## Mo3Si/Si(110) metal-semiconductor junction, with In segregation
r2SCAN results
areal energy density of the interface: 1.30 J/m2

## thallium silver uranium sulfide Tl2AgUS4 in P2/m, no. 10
r2SCAN+rVV10 results
U 5f orbital occupancy per atom: 2.8
occupied U 5f band center relative to the valence band maximum: -1.33 eV
S 3p orbital occupancy per atom: 4.5
occupied S 3p band center relative to the valence band maximum: -2.88 eV

## Ti3Pt5/4H-SiC(0001) metal-semiconductor junction
r2SCAN with HSE06 band edges results
remark: this method failed its lab check
n-type barrier height: 1.47 eV
p-type barrier height: 1.67 eV

## SrCaTeSe in R3m, no. 160, N replacing Se, in the growth that favours it most
r2SCAN+rVV10 with HSE06 band edges results
remark: further charges may be stable
E_form (E_F at midgap): 1.74 eV

## CsBiMo2O8 in P-3
r2SCAN results
energy above the ground-state hull: 29 meV atom⁻¹
cohesive energy: 5.11 eV per atom
density ρ: 4.19 g/cc
spin-orbit-corrected formation energy per atom: -1.983 eV per atom

## wurtzite-kesterite Ag2ZnSiS4
HSE06 with spin-orbit coupling where it matters, at 300 K results
hole density-of-states effective mass (HSE06): 1.05 mₑ

## V-Rh-Zn compound VRh2Zn in P4/mmm, no. 123
r2SCAN results
nearest-neighbour Rh–Zn distance: 2.60 Å
nearest-neighbour V–Rh distance: 2.60 Å

## CsCu2TcBr8 in C2/m
r2SCAN+rVV10 results
total magnetic moment per atom: 0.00 μB per atom

## sodium samarium thulium sulfide Na3Sm2TmS6 in C2/m, no. 12
r2SCAN results
hole mass along the b-axis: 1.1 mₑ
effective mass of holes in the a direction: 1.1 mₑ
effective mass of holes along c*: 1.7 mₑ

## Ga2BAs2Sb in Imm2, no. 44
GW (G0W0 from r2SCAN) results
computed direct band gap: 1.953 eV

## C11H15FN2O5 in C2, no. 5
r2SCAN + SOC results
spin splitting ΔE_VB: 0.00 meV
conduction band spin-splitting energy: 0.00 meV

## lanthanum tin selenide LaSnSe in I4/mmm, no. 139
r2SCAN+rVV10 results
average interband ε₂ between 800 and 2500 nm: 8.3

## galena (PbS), Ru in an interstitial position
r2SCAN+rVV10 with HSE06 band edges results
remark: further charges may be stable
unpaired electron count at charge +3: 1

## P21/c MoO2(10-1) on R-3m Bi2Te3(0001)
r2SCAN+rVV10 results
remark: this method failed a lab check: work of separation
work per unit area to separate the interface into two free surfaces: 0.22 J/m2

## Pd-Be compound Pd8Be7 in Pm-3m, no. 221
r2SCAN results
computed VBM–CBM gap: 0.00 eV

## cobalt nickel gallium germanide CoNi2Ga2Ge in Cmcm, no. 63
r2SCAN results
volume per atom: 13.7 Å³/atom

## La7OsBr12 in R-3
r2SCAN+rVV10 results
volume per atom: 35.3 Å³/atom

## ZnGaSi2P4 in P21/m, no. 11
r2SCAN+rVV10 results
total magnetic moment per atom: 0.00 μB per atom

## GdUH2I4 in P-6m2, at 300 K
r2SCAN+rVV10 results
lattice thermal conductivity κ_L of an individual 100 nm crystallite along the a axis: 5.2 W m⁻¹ K⁻¹
κ_L along b in a single 100 nm grain: 5.2 W m⁻¹ K⁻¹
intragrain lattice thermal conductivity along c for a grain size of 100 nm: 0.37 W m⁻¹ K⁻¹

## thulium titanium oxide Tm2TiO5 in Pnma, no. 62
r2SCAN results
remark: 4f levels left out
computed VBM–CBM gap: 3.86 eV

## Ta-Pt-Al compound TaPt2Al in P4/mmm, no. 123
HSE06 results
remark: without LO-TO splitting
top zone-centre optical mode: 306 cm^-1

## LaTaO4 in I41/a
PBEsol results
E_form: -3.28 eV per atom

## La-Ni-Pd-Ga compound LaNiPdGa2 in P4/nmm, no. 129
r2SCAN results
Pd 4d orbital occupancy per atom: 9.2
occupied Pd 4d band center relative to the Fermi level: -3.55 eV
Ga 4s orbital occupancy per atom: 1.2
occupied Ga 4s band center relative to the Fermi level: -6.64 eV
Ga 4p orbital occupancy per atom: 2.1
occupied Ga 4p band center relative to the Fermi level: -2.70 eV

## lead telluride PbTe in P63/mmc, no. 194
HSE06 + SOC results
Seebeck coefficient at zero doping and 300 K with 1/τ(E) ∝ DOS(E): -77 μV K⁻¹
Seebeck coefficient at zero doping and 600 K with 1/τ(E) ∝ DOS(E): -55 μV K⁻¹
Seebeck coefficient at zero doping and 900 K with 1/τ(E) ∝ DOS(E): -45 μV K⁻¹

## Ga2Te3 in Imm2
HSE06 results
computed VBM–CBM gap: 0.95 eV
expt.: Ga2Te3 (sphalerite, F-43m): band gap = 1.35 eV (298 K)

## sodium calcium chromium chloride NaCaCrCl6 in P-31c, no. 163
r2SCAN+U+rVV10 results
Ca quadrupolar coupling magnitude: 1.39 MHz
highest-frequency Ca NQR line: 0.298 MHz
electric field gradient V_zz at Cr: -0.20 ×10²¹ V/m²
Cr-site field-gradient asymmetry parameter: 0.00
Cr quadrupolar coupling magnitude: 0.728 MHz
highest-frequency Cr NQR line: 0.364 MHz

## CaNiRhGa2 in I-4m2
r2SCAN results
maximum ρλ over the transport axes: 16.1 ×10⁻¹⁶ Ω m²

## potassium calcium manganese chloride KCaMnCl6 in C2/c, no. 15
r2SCAN+U+rVV10 results
electron band mass: 19.00 mₑ

## LiMg2Al2PTe4 in P21, no. 4
HSEsol results
computed VBM–CBM gap: 3.06 eV

## Ir(111) on Na2O(111) (antifluorite structure)
r2SCAN+rVV10 with HSE06 band edges results
n-type barrier height: 2.59 eV

## C16H16O5 in P21, no. 4
r2SCAN+rVV10 results
mean Bader atomic volume of carbon: 9.3 Å^3
mean Bader atomic volume of hydrogen: 5.8 Å^3
mean Bader atomic volume of oxygen: 15.1 Å^3

## ZnxPb1−xSe (x = 0.743) in F-43m, no. 216, randomly substituted solid solution
r2SCAN results
remark: The cell didn't keep the structure that is given, since its atoms moved up to 1.6 Å from their sites and it was strained by 9%, so its values are those of a distorted form
energy of mixing: 34.3 meV atom⁻¹
interaction parameter of mixing Ω_mix: 0.359 eV per shared site
density ρ: 5.86 g/cc
volume in excess of the Vegard's law prediction: -2.2 %